Simulation summary

crystal, symmetry, system, theory, remark, result
orthorhombic Mg2CuAg5, No. 55, -, r2SCAN meta-GGA, -, Mg–Ag nearest-neighbor distance 2.79 Å; Cu–Ag nearest-neighbor distance 2.80 Å
rhombohedral Y8ZnSe4S3, No. 166, -, r2SCAN meta-GGA, -, Bader partial charge averaged over Y sites 1.70 e; Bader partial charge averaged over Zn sites -2.17 e; Bader partial charge averaged over Se sites -1.56 e; Bader partial charge averaged over S sites -1.73 e
cubic KAg4Hg3F12, No. 204, -, r2SCAN meta-GGA, -, Hg–F nearest-neighbor distance 2.21 Å; Ag–F nearest-neighbor distance 2.33 Å; K–F nearest-neighbor distance 3.11 Å
tetragonal NiCoMnF6, No. 102, -, r²SCAN+U and HSE06, -, single-crystal elastic constant C11 127 GPa; single-crystal elastic constant C12 106 GPa; single-crystal elastic constant C13 89.3 GPa; single-crystal elastic constant C33 194 GPa; single-crystal elastic constant C44 35.5 GPa; single-crystal elastic constant C66 88.3 GPa
C9H11CdClN6O, P-1, -, r²SCAN+rVV10, -, VB1–VB2 splitting 0.09 eV
thortveitite (scandium disilicate), No. 12, "V_Si^0 defect, under silicon-rich conditions", r2SCAN meta-GGA, -, defect formation energy 13.74 eV
magnesia, -, Ni_i defect, r²SCAN with HSE06 band edges, further charges may be stable, "0–0 transition energy for hole capture starting from charge state 0 4.04 eV; relaxation energy E_rel (hole capture, initial charge 0) 1.55 eV; mean phonon energy ħω for hole capture at q = 0 64 meV; lower limit of the Huang-Rhys parameter for hole capture at q = 0 24.3; classical energy barrier for hole capture by multiphonon emission at charge 0 1.00 eV; peak emission energy Eem for hole capture at charge 0 (if radiative) 2.49 eV"
Ba2Cu2VF12, P-1, -, r²SCAN+U, -, Pugh's ductility index (B/G) 2.44; longitudinal speed of sound 4.18 km s⁻¹; transverse acoustic velocity 2.15 km s⁻¹; Debye sound velocity vD 2.41 km s⁻¹; ΘD 301 K; amorphous limit of the lattice thermal conductivity 0.83 W/(m·K)
tetragonal Sc3Hf2Si4, No. 92, "(110) surface plane, outermost layer half a plane of Sc, subsurface 2 Si", r2SCAN meta-GGA, -, "surface relaxation Δz of the outer Sc atoms (relative to the slab center, outward positive) -0.08 Å"
monoclinic Cd4ZnSTe4, No. 8, -, PET-OMAD-S (machine-learned potential), without LO-TO splitting, highest Γ-point phonon frequency 283 1/cm
tetragonal LaCu2Al2, No. 139, -, r2SCAN meta-GGA, -, "ε″ (interband, 0.5 eV) 61; ε″ (interband, 0.75 eV) 43; ε″ (interband, 1 eV) 25; ε″ (interband, 1.25 eV) 17; ε″ (interband, 1.5 eV) 14; ε″ (interband, 2 eV) 8.3"
orthorhombic Fr2(NO2)(NO3), No. 46, -, r2SCAN meta-GGA, -, n-type DOS effective mass 7.7 m_e; NC (300 K) 5.4e+20 cm^-3; energy separation to the next conduction band 0.00 eV; effective mass of holes 44 m_e; density-of-states mass md* for holes 21 m_e; effective density of states at the valence band edge at 300 K 2.4e+21 cm^-3
Nb3Mo2Ge3C, P63/mcm, (11-20) surface, r2SCAN meta-GGA, -, surface energy σ 1.98 J m⁻²
half-Heusler LiInSn, -, -, PBEsol + spin-orbit coupling, -, free-carrier plasma frequency 2.0 eV; r.m.s. band velocity at the Fermi level 0.76 ×10⁶ m/s; ω_log 9.1 meV; Allen–Dynes root-mean-square phonon frequency ω2 16 meV; EPC constant λ × second moment of the phonon energy ⟨ω²⟩ 19 meV²; median phonon energy weighted by α²F(ω)/ω 11 meV
YIn2GaN4, Pm, -, r²SCAN+SOC, -, ΔHf -0.59 eV per atom
Sr4Se3S, P4/mmm, "Ho on Sr's site, site 1a at 0 0 0, in the growth that favours it most", r²SCAN+rVV10 with HSE06 band edges, further charges may be stable, defect formation energy E^f for a mid-gap Fermi level -0.61 eV
FeCo5Ge3, P63/mcm, (10-10) surface, RPBE, -, ΔE_H (RPBE) -0.43 eV; ΔE_S (RPBE) -1.47 eV; ΔE_H* − ΔE_S* (RPBE) 1.05 eV
rhombohedral Sc4Ru2Cu, No. 166, -, r2SCAN meta-GGA, -, Fermi-level DOS projected onto Sc 3d orbitals (per eV per Sc atom) 0.77; Fermi-level DOS projected onto Ru 4d orbitals (per eV per Ru atom) 0.25; Fermi-level DOS projected onto Cu 3d orbitals (per eV per Cu atom) 0.031
tetragonal Pd5AgZn4, No. 123, -, r2SCAN meta-GGA, "metallic, and in good metals electrons carry most of the heat", Pugh's ductility index (B/G) 2.91; longitudinal speed of sound 4.65 km s⁻¹; transverse acoustic velocity 2.26 km s⁻¹; Debye sound velocity vD 2.53 km s⁻¹; ΘD 311 K; amorphous limit of the lattice thermal conductivity 0.86 W/(m·K)
tetragonal RhIr5, No. 123, -, r2SCAN meta-GGA, -, single-crystal elastic constant C11 692 GPa; single-crystal elastic constant C12 158 GPa; single-crystal elastic constant C13 241 GPa; single-crystal elastic constant C33 598 GPa; single-crystal elastic constant C44 262 GPa; single-crystal elastic constant C66 182 GPa
monoclinic LiLaMg11, No. 12, -, r2SCAN meta-GGA, -, hyperbolic bandwidth 0.00 eV; mean interband ε″ (800–2500 nm) 58
monoclinic La2CoAg, No. 11, -1.5% axial strain in the [010] direction, DFT (PBEsol), -, density of states N(E) averaged over approximately EF ± 0.2 eV 0.768 states/eV per atom
tetragonal HfTi4N4, No. 87, -, "r²SCAN, with independent particles", -, imaginary part of the film's refractive index at 365 nm 2.02; film refractive index at 365 nm 1.49
calcium tungstate (001) with a tin (100) overlayer, -, -, r²SCAN+rVV10, -, interfacial separation 2.90 Å